{"formula": "cuprostibite (dicopper antimonide)", "xc": "r²SCAN", "magnetic moment [μB per formula unit]": 0.00}
{"formula": "pyrophanite (MnTiO3)", "sg": "R-3", "xc": "PBE+U", "remark": "in its own antiferromagnetic order", "net magnetisation per formula unit [μB]": 0.00}
{"formula": "zinc-blende CdS", "sg": "F-43m", "xc": "r2SCANh", "magnetic moment per formula unit [μB]": 0.00}
{"formula": "stannite CuZn2GaSe4", "sg": "I-42m", "xc": "HSE", "net magnetisation per formula unit [μB]": 0.00}
{"formula": "Cd2MoSiO6", "sg": "Fm-3m", "xc": "GGA-PBE", "remark": "another spin order may be lower", "total spin moment per formula unit [μB]": 1.63}
{"formula": "MgMnTe2", "sg": "Cm", "xc": "HSE", "magnetic moment per formula unit [μB]": 0.00}
{"formula": "Sc6ZnTe2", "sg": "Pnma", "xc": "r2SCAN+rVV10", "remark": "the magnetic order is undecided", "total magnetic moment per formula unit [μB]": 0.24}
{"formula": "Fe2Co3Al", "sg": "P4/mmm", "xc": "r²SCAN", "total spin moment per formula unit [μB]": 10.1}
{"formula": "RuIr2Ge", "sg": "Fm-3m", "xc": "DFT-LDA", "remark": "another spin order may be lower", "total spin moment [μB/formula unit]": 1.33}
{"formula": "CsHgSbTe3", "sg": "P2_1/m", "xc": "r²SCAN", "total magnetic moment [μB/formula unit]": 0.00}
{"formula": "AgO", "sg": "Fm-3m", "xc": "r2SCAN+rVV10", "magnetic moment per formula unit [μB]": 0.00}
{"formula": "CrZrO4", "sg": "I4_1/amd", "xc": "r2SCAN+U", "total magnetic moment [μB/formula unit]": 2.00}
{"formula": "Mg4Rh2Pt", "sg": "I4/mmm", "xc": "r²SCAN", "magnetic moment per formula unit [μB]": 0.00}
{"formula": "Cu4Ni2SiGeO10", "sg": "Cm", "xc": "r²SCAN", "remark": "doubtful: two programs disagree under PBEsol; another spin order may be lower", "magnetic moment [μB per formula unit]": 8.00}
{"formula": "TiV3O8", "sg": "Immm", "xc": "GGA-PBE", "remark": "another spin order may be lower", "total magnetic moment [μB per formula unit]": 3.0}
{"formula": "Fe3Pd4", "sg": "R3", "xc": "r2SCAN+rVV10", "remark": "another spin order may be lower", "total spin moment per formula unit [μB]": 10.80}
{"formula": "BaVAs2O8", "sg": "C2/m", "xc": "HSE12s", "remark": "other calculations of this phase find no net moment", "magnetic moment [μB per formula unit]": 1.00}
{"formula": "TlCa2Mo2ReO12", "sg": "P2/c", "xc": "r²SCAN", "magnetic moment per formula unit [μB]": 0.00}
{"formula": "Cs2TeF6", "sg": "P-3m1", "xc": "GGA-PBE", "magnetic moment [μB per formula unit]": 0.00}
{"formula": "CsRbSn2I5Cl", "sg": "Pmc2_1", "xc": "r²SCAN", "total spin moment per formula unit [μB]": 0.00}
{"formula": "YZrF7", "sg": "P2_1", "xc": "r²SCAN", "total spin moment [μB per formula unit]": 0.00}
{"formula": "LiTaSiO5", "sg": "Pnma", "xc": "r²SCAN", "total spin moment per formula unit [μB]": 0.00}
{"formula": "Fe2Co5Pd5", "sg": "C2/m", "xc": "GGA-PBEsol", "remark": "another spin order may be lower", "total magnetic moment [μB per formula unit]": 16.25}
{"formula": "perovskite NdTiO2N", "xc": "GGA-PBE", "remark": "4f moments left out", "net moment per formula unit [μB]": 0.00}
{"formula": "CrC3O6", "sg": "R-3c", "xc": "r2SCAN+U+rVV10", "magnetic moment [μB/formula unit]": 0.00}
{"formula": "In3MoF6", "sg": "Fm-3m", "xc": "r2SCAN+U", "magnetic moment [μB/formula unit]": 0.00}
{"formula": "CsTa7Ru8Ge2As4Te2", "sg": "R-3m", "xc": "r2SCAN+rVV10", "total magnetic moment [μB per formula unit]": 0.00}
{"formula": "Hf4CoNiAs2", "sg": "Pm", "xc": "r²SCAN", "magnetic moment [μB/formula unit]": 0.00}
{"formula": "Sb4Te2S", "sg": "R-3m", "xc": "r2SCAN+rVV10", "magnetic moment [μB/formula unit]": 0.00}
{"formula": "CsKAg2Te2", "sg": "P-3m1", "xc": "r2SCAN+rVV10", "total magnetic moment [μB/formula unit]": 0.00}
{"formula": "CePd2Al3In5", "sg": "Cm", "xc": "HISS", "remark": "another spin order may be lower", "net moment per formula unit [μB]": 1.02}
{"formula": "Hf36SnSi17C18", "sg": "P-6m2", "xc": "r²SCAN", "net moment per formula unit [μB]": 0.00}